Computed values

formula & symmetry & system & theory & remark & effective mass of electrons [mₑ] \\
\hline
ScInSb₂S₆ & #160 & - & rVV10 & doubtful & 0.57 \\
Sr₂InAlS₅ & #36 & - & r²SCAN & - & 0.42 \\
Cd₄SSeTe₂ & #38 & - & HSE06 & - & 0.12 \\
Pb₂Zr₃O₈ & #12 & - & PBEsol & - & 1.28 \\
SrBe2PAs & I4mm & - & LDA & doubtful & 0.62 \\
C₁₄H₃₂B₂MnO₁₈ & #2 & - & r2SCAN+rVV10 & - & 3.30 \\
KPN₂ & #227 & - & GAM & - & 0.50 \\
NaTlReBr₆ & #163 & - & r2SCAN+rVV10 & - & 5.20 \\
CdPb2I6 & C2/m & - & rVV10 & - & 0.35 \\
Cs2Na3Br5 & C2/m & - & mTASK & - & 0.71 \\
CuAgAl₂S₂Te₂ & #5 & 50% unlike-species pairs, P1 ordering & PBEsol+D3(BJ) & - & 0.17 \\
NbNiGa & F-43m & - & r²SCAN & - & 0.50 \\
C₁₃H₉ClO₂ & #2 & - & r2SCAN+rVV10 & - & 7.20 \\
rock salt magnesium sulphide & #225 & - & r²SCAN & - & 0.37 \\
La₁₂Sn₅S₂₈ & #1 & - & r2SCAN+rVV10 & - & 9.20 \\
Ag₂SiSeTe₂ & #36 & under biaxial strain of -1.6% in the (100) plane & r²SCAN & - & 0.14 \\